First-principles data

compound; symmetry; functional; result
ordered CsIn0.5Ga0.5Se2; C2; HSE; "conventional cell volume 601.0 Å³; number of atoms in the cell 16; volume per atom 37.56 Å³"
La2Ag17; R-3m; GGA-PBEsol; conventional cell volume (hexagonal axes, 57 atoms) 1088 Å³
Sr2IrRhZn4; Amm2; HSE; conventional cell volume (16 atoms) 348.2 Å³
TiPd4Ni3Ge4; P-42m; r²SCAN; conventional cell volume (12 atoms) 171.1 Å³
delta-yttrium dihydride; Fm-3m; LDA; "conventional cell volume 132.9 Å³; number of formula units Z 4"
TaTi2InB; P4/mmm; HSE; "conventional cell volume 80.68 Å³; number of formula units Z 1"
titanium mononitride; -; GFN1-xTB (tight binding); conventional cell volume (Z = 4) 73.50 Å³
Au2Cu3AgIn8; P1; MACE-MPA-0 (machine-learned potential); "conventional cell volume 301.6 Å³; number of formula units Z 1"
Nb2CAs MAX phase; P63/mmc; r²SCAN+rVV10; conventional cell volume (8 atoms) 114.2 Å³
AsSb; Cmc2_1; rev-vdW-DF2; conventional cell volume (Z = 4) 213.4 Å³
Pt2GeSi; Pmc2_1; PET-MAD-S 1.6 (machine-learned potential); "conventional cell volume 126.4 Å³; number of formula units Z 2; volume per atom 15.80 Å³"
WMoO6; R3m; AM05; "conventional cell volume (hexagonal axes) 336.5 Å³; number of formula units Z 3; volume per atom 14.02 Å³"